N12 run on Ba2AgPO6 (I4/m) finished: unit-cell volume = 261.6 Å³, number of atoms in the cell = 20, volume per atom = 13.08 Å³
LDA run on CuHg2GaTe2S2 (C2) finished: unit-cell volume = 403.1 Å³, number of formula units Z = 2